Simulation summary

With DFT-r2SCAN, we obtain for orthorhombic HfMgTi (space group Cmcm) a conventional cell volume of 247.0 Å³, a number of formula units Z of 4 and a volume per atom of 20.58 Å³.
With DFT (LDA), we obtain for orthorhombic silver thiophosphate (space group Pmn2₁) a unit-cell volume of 317.5 Å³ and a number of formula units Z of 2.
Calculations on tetragonal PbPd₉Tl₂ (space group I4mm) with DFT-r2SCAN yield a volume of the unit cell of 399.4 Å³ and a number of formula units Z of 2.
Calculations on B2 AgSc (space group Pm3̄m) with DFT-PBEsol yield a cell volume of 38.70 Å³ and a number of atoms in the cell of 2.
With PET-OMAD-S (machine-learned potential), we obtain for Na2Zn2SiSe (space group P4mm) a unit cell volume of 122.4 Å³ and a number of formula units Z of 1.
With DFT-PBE, we obtain for monoclinic CMoNNb (space group Pm) a cell volume V of 86.38 Å³ and a number of formula units Z of 2.
Calculations on orthorhombic Rh₄V₃Zn (space group Pmma) with DFT-r2SCAN yield a unit cell volume (Z = 2) of 215.8 Å³.
With r²SCAN+D4, we obtain for GeSiH6Br2 (space group Cm) a cell volume V of 352.4 Å³, a number of formula units Z of 2 and a volume per atom of 17.62 Å³.
With r²SCAN+rVV10, we obtain for orthorhombic AsSr (space group Pbca) a cell volume of 481.6 Å³ and a number of formula units Z of 8.
With DFT-PBE, we obtain for InGa4AlP6 (space group P3m1) a unit cell volume of 261.0 Å³, a number of atoms in the cell of 12 and a volume per atom of 21.75 Å³.
With rev-vdW-DF2, we obtain for monoclinic AsCs₂GeH (space group P2₁/m) a unit cell volume of 312.0 Å³ and a number of formula units Z of 2.
Calculations on orthorhombic CsErSe₃Zn (space group Cmcm) with PBE0 yield a unit cell volume (Z = 4) of 728.4 Å³.
With DFT (LDA), we obtain for AuAgCd2 (space group Fm-3m) a unit cell volume (16 atoms) of 279.6 Å³.
Calculations on hexagonal AgNaS (space group P6₃/mmc) with PBEsol+D3(BJ) (remark: doubtful: it relaxed to a cell whose proportions differ from the given one's by over 8%) yield a conventional cell volume of 109.8 Å³, a number of atoms in the cell of 6 and a volume per atom of 18.30 Å³.
Calculations on tetragonal ClFNa (space group I4/mmm) with DFT-HSE06 yield a unit cell volume (12 atoms) of 213.6 Å³.
Calculations on hexagonal InNTi₂ (space group P6₃/mmc) with MACE-MPA-0 (machine-learned potential) yield a cell volume of 116.9 Å³ and a number of atoms in the cell of 8.
With DFT-PBEsol, we obtain for tetragonal Ta₅W (space group P4/mmm) a unit-cell volume (6 atoms) of 103.6 Å³ and a volume per atom of 17.27 Å³.
Calculations on tetragonal CoMo₂NiTi₄ (space group I4/mmm) with rev-vdW-DF2 yield a unit-cell volume (16 atoms) of 229.6 Å³.
Calculations on rhombohedral BaGe₂Ir (space group R3̄m) with MACE-MPA-0 (machine-learned potential) yield a unit cell volume (hexagonal axes, Z = 3) of 284.0 Å³ and a volume per atom of 23.66 Å³.
Calculations on triclinic CeLa₂O₁₃Th₄ (space group P1) with DFT-r2SCAN yield a cell volume of 310.8 Å³, a number of formula units Z of 1 and a volume per atom of 15.54 Å³.
With PET-MAD-S 1.6 (machine-learned potential), we obtain for rhombohedral Al₂B₃N₅ (space group R3m) a volume of the unit cell (hexagonal axes, Z = 3) of 230.1 Å³ and a volume per atom of 7.669 Å³.
Calculations on trigonal Hf₄SSe₉Ti (space group P3m1) with r²SCAN+rVV10 yield a volume of the unit cell of 364.8 Å³ and a number of formula units Z of 1.
Calculations on rhombohedral manganese hexafluorozirconate (space group R3̄) with r²SCAN+U yield a cell volume (hexagonal axes, Z = 3) of 394.8 Å³.
Calculations on orthorhombic PdPtSi₂ (space group Pmc2₁) with MACE-MPA-0 (machine-learned potential) yield a unit cell volume of 119.9 Å³, a number of atoms in the cell of 8 and a volume per atom of 14.98 Å³.